DFT results

NaH₂ICl₈ (space group C2/m) | r2SCAN+rVV10 | electron mass (along b): 1.0 m_e | electron mass (at 20° from the normal to the ab plane): 3.5 m_e | electron mass (at 20° from a): 5.5 m_e
K₃PmSm₂O₆ (space group C2/m) | DFT (r2SCAN) | electron mass (at 13° from a): 0.70 m_e | electron mass (across that direction): 0.69 m_e
Cr4OF11 (space group P1) | r2SCAN+U | electron mass (at 18° from the normal to the ac plane): 20 m_e
Na₂Ge₂Se₅ (space group Pna2₁) | r2SCAN+rVV10 | electron mass (along c): 0.32 m_e | electron mass (along b): 0.68 m_e | electron mass (along a): 0.75 m_e
CdInPS (space group R3m) | r2SCAN+rVV10 | electron mass (in the ab plane): 0.12 m_e | electron mass (along c): 0.12 m_e
Sr3PbBr8 (space group C222) | r2SCAN+rVV10 | electron mass (along c): 0.66 m_e | electron mass (along a): 1.5 m_e | electron mass (along b): 13 m_e
BaZn₃(BO₃)₂F₂ (space group P3̄) | DFT (r2SCAN) | electron mass (in the ab plane): 0.44 m_e | electron mass (along c): 0.51 m_e
marcasite-type iron diselenide | DFT (r2SCAN) | electron mass (along b): 1.2 m_e | electron mass (along a): 1.6 m_e | electron mass (along c): 2.2 m_e
Rb3La2PrTe6 (space group C2/m) | r2SCAN+rVV10 | electron mass (along b): 0.51 m_e | electron mass (along a): 0.52 m_e | electron mass (normal to the ab plane): 0.70 m_e
K₂NaCaCl₅ (space group Cmc2₁) | r2SCAN+rVV10 | electron mass (along a): 0.42 m_e | electron mass (along c): 0.57 m_e | electron mass (along b): 0.58 m_e
Cs₂ZrIBr₅ (space group I4mm) | r2SCAN+rVV10 | electron mass (in the ab plane): 2.4 m_e | electron mass (along c): 1.2 m_e
LiLa₂AsO₆ (space group C2/m) | DFT (r2SCAN) | electron mass (along b): 0.76 m_e | electron mass (at 7° from the normal to the bc plane): 0.77 m_e | electron mass (at 7° from c): 0.94 m_e
AgPu₂O₈ (space group C2/m) | DFT (r2SCAN) | electron mass (along b): 0.79 m_e | electron mass (at 6° from a): 1.1 m_e | electron mass (at 6° from the normal to the ab plane): 6.5 m_e
Cd(NH₃)₂Br₂ (space group C2/m) | r2SCAN+rVV10 | electron mass (at 10° from the normal to the ab plane): 0.32 m_e | electron mass (along b): 0.33 m_e | electron mass (at 10° from a): 0.37 m_e
K₂CdBe₂S₄ (space group C2/m) | DFT (r2SCAN) | electron mass (along b): 0.64 m_e | electron mass (at 13° from c): 3.1 m_e | electron mass (at 13° from the normal to the bc plane): 7.5 m_e
AlSeCl (space group C2/m) | r2SCAN+rVV10 | electron mass (along b): 0.16 m_e | electron mass (at 4° from c): 1.6 m_e | electron mass (at 4° from the normal to the bc plane): 24 m_e
NaPb2AcSe4 (space group I4/mmm) | r2SCAN+rVV10 | electron mass (in the ab plane): 0.13 m_e | electron mass (along c): 0.78 m_e
Cs2InBr5 (space group I4mm) | r2SCAN+rVV10 | electron mass (in the ab plane): 0.46 m_e | electron mass (along c): 0.68 m_e
KNaIn₂Cl₈ (space group I4̄) | r2SCAN+rVV10 | electron mass (in the ab plane): 0.51 m_e | electron mass (along c): 0.65 m_e
Ruddlesden–Popper Sr₂FeO₃F | r2SCAN+U | electron mass (in the ab plane): 17 m_e
moschelite (mercurous iodide) | r2SCAN+rVV10 | electron mass (in the ab plane): 0.78 m_e | electron mass (along c): 0.087 m_e
(NH₄)₂ReI₆ (space group P4/mnc) | r2SCAN+rVV10 | electron mass (in the ab plane): 0.72 m_e
K2Dy4Cu4S9 (space group C2/m) | DFT (r2SCAN) | electron mass (along b): 0.30 m_e | electron mass (along a): 1.0 m_e
CsU₂O₄F₅ (space group Cmcm) | DFT (r2SCAN) | electron mass (along c): 11 m_e | electron mass (along a): 12 m_e
Ba₂SiTe₂S₂ (space group P2₁/m) | r2SCAN+rVV10 | electron mass (at 6° from c): 0.28 m_e | electron mass (at 6° from the normal to the bc plane): 0.95 m_e | electron mass (along b): 1.9 m_e
Sr₃S₂Cl₂ (space group C2/m) | r2SCAN+rVV10 | electron mass (along b): 0.37 m_e | electron mass (at 9° from a): 0.58 m_e | electron mass (at 9° from the normal to the ab plane): 3.8 m_e
C₁₆H₂₂Br₂N₂ (space group P1̄) | r2SCAN+rVV10 | electron mass (at 6° from a): 4.0 m_e | electron mass (at 16° from the normal to the ab plane): 13 m_e | electron mass (at 2° from the normal to the ac plane): 22 m_e
C6H6ClO2PSn (space group P-1) | r2SCAN+rVV10 | electron mass (at 24° from [011]): 1.6 m_e | electron mass (at 17° from the normal to the bc plane): 3.0 m_e | electron mass (at 13° from [11−1]): 5.1 m_e
Ba₂TeS (space group R3̄m) | r2SCAN+rVV10 | electron mass (in the ab plane): 0.41 m_e | electron mass (along c): 0.44 m_e
Ti₃O₃N₂ (space group Cmc2₁) | DFT (r2SCAN) | electron mass (along a): 0.73 m_e | electron mass (along b): 4.2 m_e | electron mass (along c): 4.3 m_e
C₂₄H₂₈B₂N₄Ni (space group P1̄) | r2SCAN+rVV10 | electron mass (at 18° from [011]): 2.5 m_e | electron mass (at 10° from the normal to the bc plane): 4.3 m_e | electron mass (at 15° from b): 12 m_e
EuLuCuS₃ (space group Cmcm) | DFT (r2SCAN) | electron mass (along a): 0.47 m_e | electron mass (along c): 1.3 m_e | electron mass (along b): 1.4 m_e